DFT results

* Co1 Fe2 Ni3 (space group Cmmm): r2SCAN Vzz(Fe) 1.33 ×10²¹ V/m², ηQ(Fe) 0.19, Vzz(Co) -1.62 ×10²¹ V/m², ηQ(Co) 0.60, magnitude of e²qQ/h at the Co site 16.4 MHz, highest NQR transition frequency for Co 3.39 MHz
* Ni4 Y1 Zn2 (space group I4/mmm): r2SCAN Vzz(Zn) 0.07 ×10²¹ V/m², ηQ(Zn) 0.00, magnitude of e²qQ/h at the Zn site 0.204 MHz, highest NQR transition frequency for Zn 0.061 MHz
* NbW2MoB4 (space group Amm2): r2SCAN Vzz(Mo) 3.26 ×10²¹ V/m², ηQ(Mo) 0.52, magnitude of e²qQ/h at the Mo site 1.73 MHz, highest NQR transition frequency for Mo 0.497 MHz
* Rb2NpPu2S6 (space group C2/m): r2SCAN+rVV10 Vzz(Rb) -4.92 ×10²¹ V/m², ηQ(Rb) 0.10, magnitude of e²qQ/h at the Rb site 15.9 MHz, highest NQR transition frequency for Rb 7.95 MHz
* Al2 Mn1 Sc8 (space group Immm): r2SCAN Vzz(Mn) -5.54 ×10²¹ V/m², ηQ(Mn) 0.98, magnitude of e²qQ/h at the Mn site 44.2 MHz, highest NQR transition frequency for Mn 11.7 MHz, Vzz(Al) -0.86 ×10²¹ V/m², ηQ(Al) 0.88
* Rh2PdSi2 (space group P4/mbm): r2SCAN Vzz(Rh) 1.68 ×10²¹ V/m², ηQ(Rh) 0.08, Vzz(Pd) -6.18 ×10²¹ V/m², ηQ(Pd) 0.00, magnitude of e²qQ/h at the Pd site 98.6 MHz, highest NQR transition frequency for Pd 29.6 MHz
* BaMn(BO3)2 (space group R-3): r2SCAN+U Vzz(O) 8.22 ×10²¹ V/m², ηQ(O) 0.83, magnitude of e²qQ/h at the O site 5.09 MHz, highest NQR transition frequency for O 1.38 MHz
* Ca2 Mo1 O6 Ta1 (space group P21/m): r2SCAN+U Vzz(Ta) 25.5 ×10²¹ V/m², ηQ(Ta) 0.05, magnitude of e²qQ/h at the Ta site 1957 MHz, highest NQR transition frequency for Ta 419 MHz, Vzz(Mo) -10.0 ×10²¹ V/m², ηQ(Mo) 0.07